sapphire (Al2O3), complex formed by C on the Al site and Ga on the Al site; HSE06 (remark: shallow levels aren't counted); upper limit of the stable charge-state range 3 e
4H-SiC, complex formed by Be on the Si site and Cl on the C site; HSE06 (remark: shallow levels aren't counted); upper limit of the stable charge-state range 1 e; lowest stable charge state q_min -1 e